Calculated properties

* MgZn3Se3Te (space group Amm2), +3% biaxial strain in the (001) plane: DFT (r2SCAN) volume per atom 25.6 Å³/atom
* Al1 Cs1 F4 H4 O2 (space group C2/c, monoclinic), point defect Al_i⁰, 24 atoms per supercell: HSE12 calculated widest DOS gap near the Fermi level E_F 3.530 eV, calculated E_LUMO − E_HOMO 2.736 eV, net spin magnetisation per cell 1 μB
* Ag1 Ba1 Cu1 Sn2 (space group I-4m2, tetragonal): DFT (r2SCAN) plasma frequency 5.15 eV, RMS Fermi velocity 8.45 ×10⁵ m/s, bulk resistivity × electron mean free path 16.1 ×10⁻¹⁶ Ω m², lowest plasma frequency ω_p 4.77 eV, largest intraband plasma frequency 5.84 eV, figure of merit ρλ along the optimal transport axis 14.0 ×10⁻¹⁶ Ω m²
* Al1 As1 Cd1 Se1 (space group R3m, rhombohedral), point defect Al_Cd, growth conditions most conducive to defect formation: r2SCAN+rVV10 with HSE06 band edges formation energy ΔE_f with the Fermi level at the center of the bandgap -0.10 eV